DFT results

- monoclinic Rh3CoSb4 in #6: r2SCAN plasma frequency 3.38 eV, vF,rms 4.54 ×10⁵ m/s, product of electrical resistivity ρ and carrier mean free path λ 22.2 ×10⁻¹⁶ Ω m², smallest principal plasma frequency 2.79 eV, ωp,max 3.68 eV, resistivity scaling figure of merit ρλ for the best axis 18.7 ×10⁻¹⁶ Ω m²
- orthorhombic In4Mg4Ca3 in #71: r2SCAN plasma frequency 3.77 eV, vF,rms 5.38 ×10⁵ m/s, product of electrical resistivity ρ and carrier mean free path λ 19.9 ×10⁻¹⁶ Ω m², smallest principal plasma frequency 3.25 eV, ωp,max 4.55 eV, resistivity scaling figure of merit ρλ for the best axis 13.8 ×10⁻¹⁶ Ω m²
- orthorhombic ScSrSi4 in #55: r2SCAN plasma frequency 2.85 eV, vF,rms 3.92 ×10⁵ m/s, product of electrical resistivity ρ and carrier mean free path λ 25.6 ×10⁻¹⁶ Ω m², smallest principal plasma frequency 2.25 eV, ωp,max 3.33 eV, resistivity scaling figure of merit ρλ for the best axis 20.4 ×10⁻¹⁶ Ω m²
- tetragonal Zn4RuY2 in #129: r2SCAN plasma frequency 1.92 eV, vF,rms 4.45 ×10⁵ m/s, product of electrical resistivity ρ and carrier mean free path λ 62.2 ×10⁻¹⁶ Ω m², smallest principal plasma frequency 1.91 eV, ωp,max 1.92 eV, resistivity scaling figure of merit ρλ for the best axis 59.0 ×10⁻¹⁶ Ω m²